DFT results

- ordered In0.5Al0.5N (R3m, no. 160), -1.5% biaxial strain in the (0001) plane: PET-OMAD-S+D3(BJ) (machine-learned potential) total energy per atom referenced to zero strain 6.047 meV atom⁻¹, average of the two in-plane principal stresses (tension taken as positive) -5.221 GPa
- RbNi2AlO6 (P-31m), no spin: r2SCAN+rVV10 modulus of rigidity 36.1 GPa, Young's modulus 93.6 GPa
- Pt-Ru compound PtRu3 (Pmmm, no. 47): PET-MAD-S 1.6 (machine-learned potential) formation enthalpy 0.06 eV atom⁻¹
- Nd4N3H (Pm-3m, no. 221): a learned potential, Reuss's bound at 300 K, on a structure that the potential relaxed and DFT didn't Reuss bulk modulus at 300 K from a machine-learning interatomic potential 120.8 GPa